At the perturbation theory (r²SCAN) level, CsK₂Ag₃As₂ (space group R3̄m) shows an AMSET input high-frequency relative permittivity of 7.3.
According to perturbation theory (r²SCAN), SnP₂S₆ (space group R3) has an AMSET input high-frequency relative permittivity of 6.2.
According to perturbation theory (r²SCAN+U), Sr₄Cu₂O₇ (space group C2/m) (temperature: 900, bands: hse06, carriers: electrons, doping: 19) has an AMSET input high-frequency relative permittivity of 4.7.
At the perturbation theory (r²SCAN) level, LuAuSi (space group F4̄3m) (temperature: 300, bands: hse06, carriers: holes, doping: 19) shows an AMSET input high-frequency relative permittivity of 18.1.
According to perturbation theory (r²SCAN), PoSe₂ (space group C2/m) has an AMSET input high-frequency relative permittivity of 21.5.